Calculated properties

Task: estimate the r2SCAN result for the Zn-Ga-Al compound Zn4Ga4Al3 (P-1).
Answer: volume of the conventional unit cell (11 atoms) 181.6 Å³

Q: What does HSE06 give for Sc2Sr2Ge2O (I4/mmm)?
A: The conventional cell volume (14 atoms) is 317.0 Å³ and the volume per atom is 22.64 Å³.

Q: What does LDA give for BaIn2Po4 (I422)?
A: The conventional cell volume (14 atoms) is 526.5 Å³ and the volume per atom is 37.61 Å³.

Task: estimate the MACE-MPA-0 (machine-learned potential) result for CaTi2O5 (calcium titanium oxide) (Pmmn).
Answer: cell volume (16 atoms) 216.6 Å³